Simulation summary

TlLiO in Pmmn, no. 59 / r2SCAN+rVV10 / formation enthalpy -1.32 eV/atom
CuHfSi in Pnma, no. 62 / r2SCAN / formation enthalpy -0.64 eV/atom
ZnPt2Sc in Fm-3m, no. 225 / r2SCAN / formation enthalpy -0.99 eV/atom
Ni2HgCs2S4 in Fmmm, no. 69 / r2SCAN / formation enthalpy -0.70 eV/atom